| Compound | Space group | System | Theory | Remark | Result |
|---|---|---|---|---|---|
| Cs3SbS4 | Pnma | - | r2SCAN+rVV10 | - | hole mass (along a) 7.2 m_e; hole mass (along b) 10 m_e; hole mass (along c) 27 m_e |
| K2Ag8MnAl5F28(010) surface | P2 | - | the study of adsorption in HSE06 (starting from r2SCAN+rVV10's structures) | on one of two sides that nearly tie | adsorption energy of CO by HSE06 -0.76 eV |
| amorphous In37Sn32Ga31 oxide | - | - | r2SCAN+rVV10 | a learned potential made the glass | density 6.292 g/cm³; Young's modulus 114.993 GPa; mean coordination of the cations 5.384; mean bond length 2.057 Å; formation energy -1.832 eV/atom |
| LaCe2Pd2Cu2Si4 | Immm | - | r2SCAN meta-GGA | - | net moment 0.0 μB/atom |
| V2MoZn | P4/nmm | - | r2SCAN meta-GGA | - | volume 14 Å³/atom |
| AgSn2SeS3 | R-3m | - | r2SCAN+rVV10 | - | reflectance (450 nm) 28 %; reflectance (550 nm) 28 %; reflectance (633 nm) 29 %; reflectance (650 nm) 29 % |
| corundum (Al2O3) | - | silicon-zinc pair (Si_Al–Zn_Al) | r2SCAN meta-GGA | some electrons of Si_Al–Zn_Al(-4) may be the host's own; Si_Al–Zn_Al(-4) may not be converged; some electrons of Si_Al(-3) may be the host's own | binding energy (positive if they attract) (Si_Al(-3) + Zn_Al(-1) → Si_Al–Zn_Al(-4)) -0.60 eV |
| HgCd2SeS2 | Cmc21 | hydrogen in an interstitial position (H_i), at the defect's most favorable μ limit | r2SCAN+rVV10 with HSE06 band edges | - | formation energy with Fermi level at valence band top (charge +1) 0.33 eV; formation energy with Fermi level at valence band top (charge 0) 1.71 eV; formation energy with Fermi level at valence band top (charge -1) 3.69 eV |
| Ag3CuTeS | P21 | - | HSE06+D3 | - | volume 19 Å³/atom |
| Li3P7 | P212121 | germanium at the phosphorus position (Ge_P), at (0.03, 0.94, 0.57), Wyckoff 4a | HSE06 hybrid DFT | further charges may be stable | transition level above valence band (0/-1) 0.45 eV; transition level below conduction band (0/-1) 2.09 eV |
| Eu2VO4(CO3) | P-1 | 151Eu Mössbauer spectrum | r2SCAN meta-GGA | - | mean isomer shift against EuF3 -6.4 mm/s |
| Fm-3m NaCl(100) on Cmce Ba2PdF6(100) | - | - | r2SCAN+rVV10 with HSE06 band edges | - | valence offset (film less substrate) -0.654 eV; conduction offset (film less substrate) 2.01 eV |
| Sr2BiS4 | Pbam | - | r2SCAN+rVV10 | - | calculated band gap 0.0 eV |
| In2UTe3 | C2/m | - | r2SCAN+rVV10 | - | states at the Fermi level 0.43 per eV per atom |
| Cs2AgCl7 | I4/mmm | - | r2SCAN+rVV10 | - | hole mass (in the ab plane) 2.2 m_e; hole mass (along c) 1.3 m_e |
| Ag2PdF4 | P21/c | - | r2SCAN + SOC | - | valence spin splitting 0.00 meV; valence spin splitting coefficient α 0.00 eV Å; conduction spin splitting 0.00 meV; conduction spin splitting coefficient α 0.00 eV Å |
| KNpCl6 | R-3 | - | r2SCAN+rVV10 shifted to the HSE06 gap | - | calculated onset above band gap 0.22 eV; onset of direct absorption at 10 per μm 3.56 eV; direct absorption at 589 nm 0.00 per μm; efficiency of an ideal solar cell 0.5 μm thick by direct absorption 5.2 % |
| Rb2Li2SiO4 | P-1 | silicon antisite on the lithium site (Si_Li), atomic position 2i: 0.43, 0.19, 0.44 | r2SCAN with HSE06 band edges | further charges may be stable | emission width at 300 K (electron capture at charge +3) 0.79 eV |
| BaPbSi2O6 | Cmcm | - | r2SCAN meta-GGA | without LO-TO splitting | top optical phonon 1116 cm-1 |
| ZrNbSe2Te2 | P2/m | - | rev-vdW-DF2 | without LO-TO splitting | top optical phonon 251 cm-1 |
| Cd2ZnSe2S | Cmc21 | nitrogen at the selenium position (N_Se) | DD-RSH-CAM | further charges may be stable | transition level above valence band (0/-1) 0.75 eV; transition level below conduction band (0/-1) 1.84 eV |
| Pb3SrTa2O9 | P-3m1 | - | r2SCAN meta-GGA | doubtful | hole mass (harmonic mean over directions) 2.523 m_e |
| Mg2Sn2As3P | C2 | - | r2SCAN+rVV10 | - | hole mass (at 14° from a) 0.27 m_e; hole mass (along b) 0.63 m_e; hole mass (at 14° from the normal to the ab plane) 1.3 m_e |
| Cu4InSn | F-43m | - | r2SCAN meta-GGA | - | net moment 0.0 μB/atom |
| CaGeTe2 | R-3m | at 4 GPa | mBJ | - | calculated band gap 1.6 eV |
| osarsite (OsAsS) | P21/c | temperature: 800 | Boltzmann equation in r2SCAN+rVV10 | - | mean lattice thermal conductivity at 800 K by the Boltzmann equation in r2SCAN 13.63 W/(m K); lattice thermal conductivity in its worst direction at 800 K by the Boltzmann equation in r2SCAN 12.36 W/(m K); ratio of the best direction's lattice thermal conductivity to the worst's at 800 K by the Boltzmann equation in r2SCAN 1.26; mean width of the phonons, as a share of their frequency, at 800 K by the Boltzmann equation in r2SCAN 0.94 %; share of the lattice thermal conductivity that is tunnelling between modes at 800 K by the Boltzmann equation in r2SCAN 1.46 % |
| Ce5Ru3Al2 | R3 | - | r2SCAN meta-GGA | - | states at the Fermi level per eV per atom of its element (Ce 5d) 0.54; states at the Fermi level per eV per atom of its element (Ce 4f) 1.26; states at the Fermi level per eV per atom of its element (Ru 4d) 0.28; states at the Fermi level per eV per atom of its element (Al 3p) 0.38 |
| α-quartz SiO2 | - | gallium-lithium pair (Ga_Si–Li_i) | PBE0 | Ga_Si–Li_i(-2) can rearrange into a lower defect; the host may rearrange around Ga_Si–Li_i(-2); some electrons of Ga_Si–Li_i(-2) may be the host's own; Ga_Si–Li_i can rearrange into a lower defect | transition level above valence band (0/-2) 7.82 eV |
| TaCoSi | Pnma | - | HSE06 + SOC | - | undoped conductivity over relaxation time (300 K) 57 ×10¹⁸ per Ω m s; undoped conductivity over relaxation time (600 K) 61 ×10¹⁸ per Ω m s; undoped conductivity over relaxation time (900 K) 66 ×10¹⁸ per Ω m s |
| HfTa4MoSi4 | P4/m | - | DFT-LDA | - | density of states within about 0.2 eV of the Fermi level 0.604 states/eV per atom |
| Ca3Ni6PdPt2 | R-3m | - | r2SCAN + SOC | - | orbital moments (spins along c, Ni) 0.039 μB; orbital moments (spins along c, Pd) 0.006 μB; orbital moments (spins along c, Pt) 0.033 μB; orbital moments (spins along a, Pd) 0.006 μB |
| CsMnCl3 | R-3m | - | r2SCAN+U+rVV10 and HSE06 | - | static permittivity 7 |